Computed values

BaCrS3 (P6_3/mmc, no. 194), ytterbium-on-barium substitution, 16.7% Yb by DFT-LDA (remark: 4f moments left out) => electronic density of states near the Fermi level (within about 0.4 eV) 0.555 states/eV per atom, spin polarization near the Fermi level 51.23 %, net magnetic moment of the simulation cell (spin only) 10.97 μB, largest local magnetic moment (spin contribution) 1.750 μB
Y3SiS2 (P-3m1) by r2SCAN meta-GGA => plasma energy ħω_p 3.89 eV, root-mean-square Fermi velocity 6.65 ×10⁵ m/s, figure of merit ρ0λ 22.0 ×10⁻¹⁶ Ω m², lowest plasma frequency ωp 3.65 eV, largest intraband plasma frequency 4.00 eV, best-axis ρλ 20.9 ×10⁻¹⁶ Ω m²
BeLiSb (R3m, no. 160), (11-26) facet by r2SCAN+rVV10 (remark: may be polar) => E_surf 1.00 J/m2
rock-salt NaBr (Fm-3m) by r2SCAN+rVV10 => mean Na on-site force constant 32 N/m, mean Br on-site force constant 41 N/m